[PBEsol] MgCuInTe2S (Cm): cell volume = 328.7 Å³, number of formula units Z = 2
[r2SCAN] Ta6VOs (I4/mmm, No. 139): cell volume (Z = 2) = 270.4 Å³, volume per atom = 16.90 Å³
[r2SCAN] Al2PbSnO6 (P4/mmm): cell volume = 137.2 Å³, number of formula units Z = 1, volume per atom = 13.72 Å³
[r2SCAN] BaSr8Ca2 (C2/m, No. 12): cell volume = 1240 Å³, number of atoms in the cell = 22
[HSE06] InAs2O6 (Cc): cell volume (72 atoms) = 1025 Å³, volume per atom = 14.24 Å³
[PET-OMAD-S (machine-learned potential)] MgCdSe2 (P3m1, No. 156): cell volume (4 atoms) = 108.7 Å³, volume per atom = 27.17 Å³
[LDA] Sn2GeSi (Pmm2, No. 25): cell volume = 107.3 Å³, number of atoms in the cell = 4
[PBE] BaPbSn2O6 (P4/nbm, No. 125): cell volume = 287.5 Å³, number of atoms in the cell = 20, volume per atom = 14.38 Å³
[r2SCAN] Ba2CoAs2 (C2/m): cell volume = 597.4 Å³, number of formula units Z = 4, volume per atom = 29.87 Å³
[LDA] Al3P2As (P3m1, No. 156): cell volume (6 atoms) = 124.5 Å³
[r2SCAN] Ti3CrCo4GeSi3 (Pm): cell volume (12 atoms) = 154.0 Å³
[PBEsol] HfTi2Pt2NiAl3 (Amm2, No. 38): cell volume = 278.5 Å³, number of atoms in the cell = 18
[r²SCAN+rVV10] MnCu3Ge2 (P-3m1, No. 164): cell volume (6 atoms) = 80.16 Å³
[r2SCAN] CuCdHgGaTe4 (I-4, No. 82): cell volume (Z = 2) = 499.0 Å³, volume per atom = 31.19 Å³
[PET-MAD-S 1.6+D3(BJ) (machine-learned potential)] Rb2InBiI6 (R-3, No. 148): cell volume (hexagonal axes, 30 atoms) = 1386 Å³, volume per atom = 46.21 Å³
[r²SCANh] Ti4Sn14IrSbO40 (P-1, No. 2): cell volume = 694.8 Å³, number of atoms in the cell = 60, volume per atom = 11.58 Å³
[HSE06] FeO (P42/mmc, No. 131): cell volume (4 atoms) = 48.36 Å³, volume per atom = 12.09 Å³
[MACE-MPA-0 (machine-learned potential)] Ta2WMoC4 (Pmm2, No. 25): cell volume = 86.64 Å³, number of formula units Z = 1, volume per atom = 10.83 Å³
[PET-OMat-S (machine-learned potential)] Ca3SSe2 (P-6m2): cell volume = 154.1 Å³, number of formula units Z = 1, volume per atom = 25.68 Å³
[HSE06] Zn3Al24O40 (Cm, No. 8): cell volume = 1258 Å³, number of formula units Z = 2
[PBE] Ba2LaNbS6 (C2/m, No. 12): cell volume (Z = 2) = 548.8 Å³, volume per atom = 27.44 Å³
[r2SCAN] Sr2Rh4Sb3 (Cmce, No. 64): cell volume (36 atoms) = 744.8 Å³
[HSE06] V2O5 (Cc, No. 9): cell volume (Z = 4) = 495.0 Å³
[r2SCAN] Na3Sr2SbO6 (Fddd, No. 70): cell volume (96 atoms) = 1322 Å³
[r2SCAN] CsBO2 (I4/mcm, No. 140): cell volume (16 atoms) = 332.5 Å³
[r2SCAN] AlMoO4 (C2/m, No. 12): cell volume (24 atoms) = 236.2 Å³
[PET-OMat-S (machine-learned potential)] SrMg3Cu2 (P6/mmm, No. 191): cell volume (6 atoms) = 133.9 Å³, volume per atom = 22.31 Å³
[r2SCAN] Na4U3NpN8 (R-3m, No. 166): cell volume (hexagonal axes, 48 atoms) = 721.0 Å³
[r²SCAN+rVV10] PbCeCl6 (P-31c): cell volume = 480.5 Å³, number of atoms in the cell = 16
[LDA] CdZn3Se3Te (Cm, No. 8): cell volume (16 atoms) = 392.4 Å³, volume per atom = 24.52 Å³
[MACE-MPA-0 (machine-learned potential)] BaCaTe2 (R3m, No. 160): cell volume (hexagonal axes) = 465.4 Å³, number of formula units Z = 3
[r²SCAN+rVV10] La2GeSe (C2/c, No. 15): cell volume = 947.2 Å³, number of atoms in the cell = 32